DFT results

## rock-salt NaCl in Fm-3m, at 300 K
DFT (r2SCAN) results
lattice thermal conductivity: 6.3 W/(m K)
isotopically pure lattice thermal conductivity: 6.4 W/(m K)
lattice thermal conductivity in 100 nm grains: 4.9 W/(m K)
lattice thermal diffusivity: 3.5 mm²/s
isochoric heat capacity: 1.80 MJ/(m³ K)
heat capacity weighted anharmonic linewidth percent of frequency: 3.4
measured: thermal conductivity 6.4 W/(m K) (300 K)